DFT results

Task: estimate the DFT (r2SCAN) result for a neutral missing Zr atom in tetragonal ordered Hf₀.₈₇₅Zr₀.₁₂₅O₂ (I4̄m2) (Zr-rich growth conditions).
Answer: energy of formation 14.26 eV

Q: What does DFT (PBEsol) give for a neutral Sr interstitial in SrPtTeO6 (P312) (27-atom cell, from the pure elements)?
A: The energy of formation is -1.66 eV.

Q: What does hybrid DFT (HSE06) give for a neutral missing Te atom (site 4 of 4) in hexagonal W₂TiMoTe₈ (P6̄m2) (36-atom host supercell, chemical potentials taken from the elemental phases) (remark: doubtful: it includes the strain energy of another functional's geometry)?
A: The energy of formation is 0.41 eV.

Q: What does MS0 give for a neutral missing Au atom in hexagonal YAuSi (P6₃mc) (24-atom host supercell, chemical potentials taken from the elemental phases)?
A: The energy of formation is 2.26 eV.